Computed values

Within r2SCAN and HSE06, defect chalcopyrite MnGa$_2$S$_4$ is found to have a position of the strongest infrared absorption band of 323 cm-1, an IR intensity of the most intense mode of 1167 km/mol, a ΣI_IR of 2153 km/mol and a highest LO frequency of the IR-active modes of 388 cm-1.

Within r2SCAN and PBEsol+U, BaFe$_2$S$_3$ in Pm is found to have a position of the strongest infrared absorption band of 251 cm-1, an IR intensity of the most intense mode of 323 km/mol and a ΣI_IR of 1328 km/mol.

lapieite (CuNiSbS$_3$) was studied in r²SCAN, where its position of the strongest infrared absorption band equals 338 cm-1, its IR intensity of the most intense mode equals 156 km/mol, its ΣI_IR equals 1145 km/mol and its highest LO frequency of the IR-active modes equals 362 cm-1.

Within r²SCAN, cubic BaSnO3 in Pm-3m is found to have a position of the strongest infrared absorption band of 247 cm-1, an IR intensity of the most intense mode of 2074 km/mol, a ΣI_IR of 4039 km/mol and a highest LO frequency of the IR-active modes of 710 cm-1.